Q: What does r2SCAN + SOC give for holes in columbite MgNb2O6?
A: The Seebeck coefficient at 600 K and a carrier concentration of 1e+18 cm⁻³ is 817 μV/K, the Seebeck coefficient at 600 K and a carrier concentration of 1e+19 cm⁻³ is 619 μV/K, the Seebeck coefficient at 600 K and a carrier concentration of 1e+20 cm⁻³ is 421 μV/K and the Seebeck coefficient at 600 K and a carrier concentration of 1e+21 cm⁻³ is 226 μV/K.

Q: What does DFT (r2SCAN) give for Sr2MgCd3 (Cm)?
A: The crystallographic density D_x is 5.016 g/cm³, the average nearest-neighbor distance ⟨d_NN⟩ is 3.116 Å, the cell parameter along the b axis is 5.127 Å, the conventional unit-cell parameter β is 133.7 ° and the average distance from the Cd site to its 4 nearest neighbors is 2.983 Å.